Computed values

Si(110)/Bi interface | DFT-r2SCAN | energy per unit interface area 0.643 J m-2
BAs(001)/ZrSi2 interface | DFT-r2SCAN | energy per unit interface area 0.74 J m-2
Si(111)/TiSi interface, with Ca segregation | DFT-r2SCAN | energy per unit interface area 1.02 J m-2
ScCo on diamond(111) | DFT-r2SCAN | energy per unit interface area 2.17 J m-2
Sc3Si5 on 4H-SiC(0001) | DFT-r2SCAN | energy per unit interface area 1.32 J m-2
H-terminated diamond(111)/YRh5 interface | DFT-r2SCAN | energy per unit interface area 0.19 J m-2
c-BN(110)/YSe interface | DFT-r2SCAN | energy per unit interface area 2.88 J m-2
β-Ga2O3(001)/Rh2Sb interface | DFT-r2SCAN | energy per unit interface area 1.66 J m-2